## C11H8N4 in P21/m, No. 11
r2SCAN+rVV10 shifted to the HSE06 gap results
n(0): 2.19
high-frequency dielectric constant: 4.82
long-wavelength refractive-index anisotropy: 1.387
photon energy at which the direct absorption coefficient reaches 1 μm⁻¹: 2.13 eV
calculated excess of the optical onset over the energy gap: 0.36 eV
photon energy at which the direct absorption coefficient reaches 10 μm⁻¹: 2.31 eV

## Li2CdO2 in P-3m1
r2SCAN shifted to the HSE06 gap results
n(0): 1.90
high-frequency dielectric constant: 3.60
refractive index at 589 nm: 1.94
long-wavelength refractive-index anisotropy: 0.031
refractive-index anisotropy at 589 nm: 0.035
V_d: 28

## CuIn5S8 in C2, No. 5
r2SCAN shifted to the HSE06 gap results
n(0): 2.45
high-frequency dielectric constant: 5.99
refractive index at 589 nm: 2.60
long-wavelength refractive-index anisotropy: 0.035
refractive-index anisotropy at 589 nm: 0.035
photon energy at which the direct absorption coefficient reaches 1 μm⁻¹: 1.53 eV

## Ho(SO4)(OH) in P21/c
r2SCAN shifted to the HSE06 gap results
n(0): 1.70
high-frequency dielectric constant: 2.89
refractive index at 589 nm: 1.71
long-wavelength refractive-index anisotropy: 0.013
refractive-index anisotropy at 589 nm: 0.014
V_d: 75

## Ba2GeTe2S2 in P21/m, No. 11
r2SCAN+rVV10 shifted to the HSE06 gap results
n(0): 2.49
high-frequency dielectric constant: 6.20
refractive index at 589 nm: 2.75
long-wavelength refractive-index anisotropy: 0.256
refractive-index anisotropy at 589 nm: 0.481
photon energy at which the direct absorption coefficient reaches 1 μm⁻¹: 2.33 eV

## Ba3NiON2 in P4/mmm, No. 123
r2SCAN shifted to the HSE06 gap results
n(0): 2.44
high-frequency dielectric constant: 5.95
refractive index at 589 nm: 3.02
long-wavelength refractive-index anisotropy: 0.285
refractive-index anisotropy at 589 nm: 0.302
photon energy at which the direct absorption coefficient reaches 1 μm⁻¹: 2.14 eV

## RbAgTmCl5 in C2/c, No. 15
r2SCAN+rVV10 shifted to the HSE06 gap results
n(0): 1.72
high-frequency dielectric constant: 2.95
refractive index at 589 nm: 1.74
long-wavelength refractive-index anisotropy: 0.031
refractive-index anisotropy at 589 nm: 0.034
V_d: 38

## InCrO4Cl in C2/m, No. 12
r2SCAN shifted to the HSE06 gap results
n(0): 1.99
high-frequency dielectric constant: 3.97
refractive index at 589 nm: 2.08
long-wavelength refractive-index anisotropy: 0.037
refractive-index anisotropy at 589 nm: 0.044
V_d: 15